* MgTiPt (P-3m1): DFT-r2SCAN E above hull 34 meV per atom, cohesive energy 4.78 eV atom⁻¹, density of states at the Fermi level 0.55 per eV per atom, bare Sommerfeld coefficient 3.87 mJ/(mol K²), mass density 8.87 g/cm3, spin-orbit-corrected formation energy per atom -0.749 eV atom⁻¹
* YIrAl2 (Cmcm): DFT-r2SCAN E above hull 38 meV per atom, cohesive energy 5.53 eV atom⁻¹, density of states at the Fermi level 0.60 per eV per atom, bare Sommerfeld coefficient 5.64 mJ/(mol K²), mass density 7.30 g/cm3, spin-orbit-corrected formation energy per atom -0.924 eV atom⁻¹
* Pd5SnBi (P4/mmm): DFT-r2SCAN E above hull 67 meV per atom, cohesive energy 4.05 eV atom⁻¹, density of states at the Fermi level 0.40 per eV per atom, bare Sommerfeld coefficient 6.65 mJ/(mol K²), mass density 11.34 g/cm3, spin-orbit-corrected formation energy per atom -0.298 eV atom⁻¹
* Y3AlGe2 (Pnma): DFT-r2SCAN E above hull 86 meV per atom, cohesive energy 4.76 eV atom⁻¹, density of states at the Fermi level 0.45 per eV per atom, bare Sommerfeld coefficient 6.36 mJ/(mol K²), mass density 5.16 g/cm3
* Sr3In2Bi4 (C2/c): r2SCAN+rVV10 E above hull 43 meV per atom, cohesive energy 3.08 eV atom⁻¹, density of states at the Fermi level 0.006 per eV per atom, bare Sommerfeld coefficient 0.135 mJ/(mol K²), mass density 6.73 g/cm3, spin-orbit-corrected formation energy per atom -0.698 eV atom⁻¹
* Ag2Pd3O8 (C2/m): DFT-r2SCAN E above hull 63 meV per atom, cohesive energy 3.48 eV atom⁻¹, density of states at the Fermi level 0.38 per eV per atom, bare Sommerfeld coefficient 11.6 mJ/(mol K²), mass density 6.81 g/cm3
* Nb2V2Mo3 (C2/m): DFT-r2SCAN E above hull 54 meV per atom, cohesive energy 5.65 eV atom⁻¹, density of states at the Fermi level 0.73 per eV per atom, bare Sommerfeld coefficient 12.11 mJ/(mol K²), mass density 8.78 g/cm3
* Cr2Pd3Pt3 (Pmmm): DFT-r2SCAN E above hull 25 meV per atom, cohesive energy 4.80 eV atom⁻¹, density of states at the Fermi level 1.27 per eV per atom, bare Sommerfeld coefficient 23.84 mJ/(mol K²), mass density 14.13 g/cm3, spin-orbit-corrected formation energy per atom -0.252 eV atom⁻¹
* Sc3Hf2In3 (Immm): DFT-r2SCAN E above hull 62 meV per atom, cohesive energy 4.36 eV atom⁻¹, density of states at the Fermi level 0.62 per eV per atom, bare Sommerfeld coefficient 11.60 mJ/(mol K²), mass density 7.75 g/cm3, spin-orbit-corrected formation energy per atom -0.359 eV atom⁻¹
* VS2 (C2/m): r2SCAN+rVV10 E above hull 34 meV per atom, cohesive energy 4.73 eV atom⁻¹, density of states at the Fermi level 0.15 per eV per atom, bare Sommerfeld coefficient 1.05 mJ/(mol K²), mass density 3.52 g/cm3
* BaInGe (P63/mmc): DFT-r2SCAN E above hull 19 meV per atom, cohesive energy 3.40 eV atom⁻¹, density of states at the Fermi level 0.45 per eV per atom, bare Sommerfeld coefficient 3.18 mJ/(mol K²), mass density 5.70 g/cm3
* Au4Ga (Cmmm): DFT-r2SCAN E above hull 23 meV per atom, cohesive energy 3.38 eV atom⁻¹, density of states at the Fermi level 0.32 per eV per atom, bare Sommerfeld coefficient 3.80 mJ/(mol K²), mass density 15.46 g/cm3, spin-orbit-corrected formation energy per atom -0.072 eV atom⁻¹
* HfPdAg (P4/nmm): DFT-r2SCAN E above hull 0.0 meV per atom, cohesive energy 4.93 eV atom⁻¹, density of states at the Fermi level 0.30 per eV per atom, bare Sommerfeld coefficient 2.13 mJ/(mol K²), mass density 12.31 g/cm3, spin-orbit-corrected formation energy per atom -0.490 eV atom⁻¹
* La2Ni2Sn (Cmmm): DFT-r2SCAN E above hull 58 meV per atom, cohesive energy 4.60 eV atom⁻¹, density of states at the Fermi level 0.75 per eV per atom, bare Sommerfeld coefficient 8.90 mJ/(mol K²), mass density 7.45 g/cm3, spin-orbit-corrected formation energy per atom -0.521 eV atom⁻¹
* Sr2Sc2Ge2O (I4/mmm): DFT-r2SCAN E above hull 0.0 meV per atom, cohesive energy 4.77 eV atom⁻¹, density of states at the Fermi level 0.05 per eV per atom, bare Sommerfeld coefficient 0.77 mJ/(mol K²), mass density 4.48 g/cm3
* W2Cr3Fe (R-3m): DFT-r2SCAN E above hull 228 meV per atom, cohesive energy 4.95 eV atom⁻¹, density of states at the Fermi level 0.92 per eV per atom, bare Sommerfeld coefficient 12.96 mJ/(mol K²), mass density 12.49 g/cm3, spin-orbit-corrected formation energy per atom 0.233 eV atom⁻¹
* Ag3PtBr2Cl6 (C2/m): r2SCAN+rVV10 E above hull 25 meV per atom, cohesive energy 2.80 eV atom⁻¹, density of states at the Fermi level 0.57 per eV per atom, bare Sommerfeld coefficient 16.1 mJ/(mol K²), mass density 5.24 g/cm3, spin-orbit-corrected formation energy per atom -0.595 eV atom⁻¹
* Y2Pd12Si7 (P-3): DFT-r2SCAN E above hull 0.0 meV per atom, cohesive energy 5.12 eV atom⁻¹, density of states at the Fermi level 0.28 per eV per atom, bare Sommerfeld coefficient 13.9 mJ/(mol K²), mass density 8.39 g/cm3
* Ca2Zn2I (P63/mmc): r2SCAN+rVV10 E above hull 0.0 meV per atom, cohesive energy 2.61 eV atom⁻¹, density of states at the Fermi level 0.45 per eV per atom, bare Sommerfeld coefficient 5.25 mJ/(mol K²), mass density 4.13 g/cm3, spin-orbit-corrected formation energy per atom -0.750 eV atom⁻¹
* SnTeSe (Pnma): r2SCAN+rVV10 E above hull 85 meV per atom, cohesive energy 3.12 eV atom⁻¹, density of states at the Fermi level 0.12 per eV per atom, bare Sommerfeld coefficient 0.87 mJ/(mol K²), mass density 5.65 g/cm3, spin-orbit-corrected formation energy per atom -0.232 eV atom⁻¹
* NiRh2Cu (Pmm2): DFT-r2SCAN E above hull 69 meV per atom, cohesive energy 4.79 eV atom⁻¹, density of states at the Fermi level 1.16 per eV per atom, bare Sommerfeld coefficient 10.92 mJ/(mol K²), mass density 10.8 g/cm3
* BaMo6Te6 (P-6): r2SCAN+rVV10 E above hull 0.0 meV per atom, cohesive energy 4.66 eV atom⁻¹, density of states at the Fermi level 0.15 per eV per atom, bare Sommerfeld coefficient 4.5 mJ/(mol K²), mass density 6.92 g/cm3, spin-orbit-corrected formation energy per atom -0.554 eV atom⁻¹
* Ag3In (C2/m): DFT-r2SCAN E above hull 25 meV per atom, cohesive energy 2.78 eV atom⁻¹, density of states at the Fermi level 0.27 per eV per atom, bare Sommerfeld coefficient 2.52 mJ/(mol K²), mass density 9.87 g/cm3
* Ag2TiIn (Fm-3m): DFT-r2SCAN E above hull 109 meV per atom, cohesive energy 3.23 eV atom⁻¹, density of states at the Fermi level 0.39 per eV per atom, bare Sommerfeld coefficient 3.68 mJ/(mol K²), mass density 8.68 g/cm3
* BaMgCoGa2 (P4/mmm): DFT-r2SCAN E above hull 117 meV per atom, cohesive energy 3.08 eV atom⁻¹, density of states at the Fermi level 0.26 per eV per atom, bare Sommerfeld coefficient 3.10 mJ/(mol K²), mass density 5.50 g/cm3
* HfZr2NiAu2Al3 (Amm2): DFT-r2SCAN E above hull 0.0 meV per atom, cohesive energy 5.15 eV atom⁻¹, density of states at the Fermi level 0.35 per eV per atom, bare Sommerfeld coefficient 7.29 mJ/(mol K²), mass density 9.42 g/cm3, spin-orbit-corrected formation energy per atom -0.738 eV atom⁻¹
* NbCoRuRh (Pmmm): DFT-r2SCAN E above hull 55 meV per atom, cohesive energy 5.99 eV atom⁻¹, density of states at the Fermi level 0.72 per eV per atom, bare Sommerfeld coefficient 6.76 mJ/(mol K²), mass density 10.65 g/cm3
* V4Al23 (P63/mmc): DFT-r2SCAN E above hull 21 meV per atom, cohesive energy 3.93 eV atom⁻¹, density of states at the Fermi level 0.40 per eV per atom, bare Sommerfeld coefficient 25.4 mJ/(mol K²), mass density 3.22 g/cm3; vs measured: density = 3.134 g/cm³ (X-ray)
* Ni2Cu7 (P-31m): DFT-r2SCAN E above hull 20 meV per atom, cohesive energy 4.04 eV atom⁻¹, density of states at the Fermi level 0.48 per eV per atom, bare Sommerfeld coefficient 10.17 mJ/(mol K²), mass density 9.30 g/cm3
* RbAmPo2 (R-3m): r2SCAN+rVV10 E above hull 12 meV per atom, cohesive energy 3.26 eV atom⁻¹, density of states at the Fermi level 0.84 per eV per atom, bare Sommerfeld coefficient 7.88 mJ/(mol K²), mass density 7.52 g/cm3, spin-orbit-corrected formation energy per atom -1.129 eV atom⁻¹
* Hf5ZrFe4 (P4/mmm): DFT-r2SCAN E above hull 78 meV per atom, cohesive energy 5.70 eV atom⁻¹, density of states at the Fermi level 0.67 per eV per atom, bare Sommerfeld coefficient 15.7 mJ/(mol K²), mass density 11.84 g/cm3, spin-orbit-corrected formation energy per atom -0.092 eV atom⁻¹
* KLiCrSe3 (P21/m): DFT-r2SCAN E above hull 107 meV per atom, cohesive energy 3.27 eV atom⁻¹, density of states at the Fermi level 0.33 per eV per atom, bare Sommerfeld coefficient 4.62 mJ/(mol K²), mass density 3.99 g/cm3